Q: What does r²SCAN with HSE06 band edges give for a H interstitial (Hᵢ) in mazorite (tribasic barium phosphate)?
A: The trap level Et − Ev (+/−) is 4.75 eV and the trap depth Ec − Et (+/−) is 2.25 eV.

Q: What does HSE06 give for a S-on-Sn antisite defect (S_Sn) in SnPt₂S₆ (C2/m, No. 12) (remark: further charges may be stable)?
A: The trap level Et − Ev (+/0) is 0.43 eV and the donor ionization energy (+/0) is 1.49 eV.

Q: What does r²SCAN with HSE06 band edges give for Mg replacing In (Mg_In) in ScInB₂O₆ (R3̄, No. 148) (remark: further charges may be stable)?
A: The acceptor ionization energy (0/−) is 1.19 eV and the trap depth Ec − Et (0/−) is 4.78 eV.

Task: estimate the HSE06 result for Al replacing Ti (Al_Ti) in baddeleyite-type titanium(IV) oxide.
Answer: trap level Et − Ev (+/0) 0.54 eV, donor ionization energy (+/0) 3.30 eV, acceptor ionization energy (0/−) 0.74 eV and trap depth Ec − Et (0/−) 3.10 eV

Q: What does PBE0 give for W on Hf's site next to interstitial H in monoclinic HfO2 (P21/c)?
A: The trap level Et − Ev (3+/2+) is 2.99 eV, the trap level Et − Ev (2+/+) is 3.64 eV, the trap level Et − Ev (+/0) is 3.83 eV and the acceptor ionization energy (0/−) is 5.08 eV.

Q: What does r²SCAN+rVV10 with HSE06 band edges give for Cu replacing Be (Cu_Be) in BeK₄P₂ (R3̄m, No. 166) (remark: further charges may be stable)?
A: The acceptor ionization energy (0/−) is 1.52 eV and the trap depth Ec − Et (0/−) is 0.37 eV.

Q: What does r²SCAN with HSE06 band edges give for interstitial H in Ca5Al2P6 (Pbam) (remark: further charges may be stable)?
A: The trap level Et − Ev (+/−) is 0.59 eV and the trap depth Ec − Et (+/−) is 0.60 eV.

Task: estimate the HSE06 result for a Zn-on-Cu antisite defect (Zn_Cu) in Zn₃Cu₆As₄S₁₂ (R3, No. 146) (site 9b at 0.04 0.59 0).
Answer: trap level Et − Ev (+/−) 1.01 eV and trap depth Ec − Et (+/−) 0.62 eV

Task: estimate the HSE06 result for Be replacing Al (Be_Al) in alpha-aluminium trifluoride (R3̄c, No. 167) (remark: further charges may be stable).
Answer: trap level Et − Ev (+/0) 1.19 eV, donor ionization energy (+/0) 9.33 eV, acceptor ionization energy (0/−) 1.85 eV and trap depth Ec − Et (0/−) 8.67 eV

Task: estimate the HSE06 result for Ti on Ca's site in CaTi2O5 (Pbam) (remark: further charges may be stable).
Answer: trap level Et − Ev (3+/2+) 1.15 eV, trap depth Ec − Et (3+/2+) 3.14 eV, trap level Et − Ev (2+/+) 3.46 eV and trap depth Ec − Et (2+/+) 0.83 eV

Task: estimate the DD-RSH-CAM result for Cl replacing O (Cl_O) in K₄B₁₀O₁₉H₄ (C2/c, No. 15) (site 8f at 0.02 0.21 0.63).
Answer: trap level Et − Ev (+/−) 7.16 eV and trap depth Ec − Et (+/−) 2.85 eV

Task: estimate the HSE06 result for C replacing S (C_S) in 2H-tungsten(IV) sulfide.
Answer: acceptor ionization energy (0/−) 0.53 eV, trap depth Ec − Et (0/−) 0.98 eV, trap level Et − Ev (−/2−) 1.42 eV and trap depth Ec − Et (−/2−) 0.08 eV

Task: estimate the r²SCAN+rVV10 with HSE06 band edges result for In replacing Cd (In_Cd) in Cd₄TeSe₃ (Pmm2, No. 25) (site 1a at 0 0 0).
Answer: trap level Et − Ev (+/0) 1.27 eV and donor ionization energy (+/0) 0.01 eV

Task: estimate the DD-RSH-CAM result for Nb replacing Ti (Nb_Ti) in cubic strontium titanium trioxide (remark: The perfect crystal gains by a distortion that a defect or a carrier set off in another calculation, so it is probably unstable at 0 K, and these numbers are for the undistorted form).
Answer: trap level Et − Ev (+/0) 4.07 eV and donor ionization energy (+/0) 0.20 eV

Q: What does r2SCAN give for a N-on-B antisite defect (N_B) in h-boron nitride?
A: The trap level Et − Ev (+/0) is 1.45 eV.

Q: What does HSE06 give for Ti replacing Hf (Ti_Hf) in a-Al₂₅Hf₁₂.₅O₆₂.₅ (mean over sites) (remark: this method failed its lab check; a learned potential made the glass)?
A: The acceptor ionization energy (0/−) is 3.71 eV, the trap depth Ec − Et (0/−) is 2.02 eV, the trap level Et − Ev (−/2−) is 5.26 eV and the trap depth Ec − Et (−/2−) is 0.47 eV.

Q: What does r2SCAN give for the Ti–C complex (Ti_Zr–C_O) in baddeleyite (zirconium(IV) oxide) (remark: the host may rearrange around C_O–Ti_Zr(+6); C_O–Ti_Zr(+6) may not be converged)?
A: The trap level Et − Ev (6+/4+) is 1.55 eV.

Q: What does r²SCAN with HSE06 band edges give for interstitial Na (Naᵢ) in sodium zinc orthophosphate (NaZnPO₄) (P2₁/c, No. 14) (remark: further charges may be stable)?
A: The trap level Et − Ev (+/0) is 5.09 eV and the donor ionization energy (+/0) is 0.78 eV.

Q: What does HSE06 give for N vacancy in C12H12CdCl2N2O2 (P-1)?
A: The trap level Et − Ev (+/0) is 1.91 eV and the donor ionization energy (+/0) is 1.73 eV.

Q: What does HSE06 give for a vacant Zn site (Va_Zn) in dizinc titanate (Zn₂TiO₄) (P4₃22, No. 95) (site 4a at 0 0.24 0)?
A: The trap level Et − Ev (3+/2+) is 0.41 eV, the trap depth Ec − Et (3+/2+) is 3.75 eV, the trap level Et − Ev (2+/+) is 0.81 eV and the trap depth Ec − Et (2+/+) is 3.35 eV.

Q: What does HSE06 give for Ga vacancy in LaGaOS2 (Pbcm)?
A: The trap level Et − Ev (+/−) is 0.70 eV, the trap depth Ec − Et (+/−) is 2.34 eV, the trap level Et − Ev (−/3−) is 1.45 eV and the trap depth Ec − Et (−/3−) is 1.59 eV.

Task: estimate the r²SCAN with HSE06 band edges result for a vacant Na site (Va_Na) in BeNa₂B₂O₅ (C2/c, No. 15) (remark: further charges may be stable).
Answer: acceptor ionization energy (0/−) 2.07 eV and trap depth Ec − Et (0/−) 4.69 eV

Q: What does HSE06 give for Se on P's site next to a vacancy of In in zinc-blende InP (F-43m) (remark: Se_P–v_In(+1) can rearrange into a lower defect; Se_P–v_In can rearrange into a lower defect)?
A: The trap level Et − Ev (+/0) is 0.12 eV and the donor ionization energy (+/0) is 1.23 eV.

Task: estimate the HSE06 result for Al on Zn's site in Cu2ZnSnSe3S (P1).
Answer: trap level Et − Ev (+/0) 0.91 eV and donor ionization energy (+/0) 0.00 eV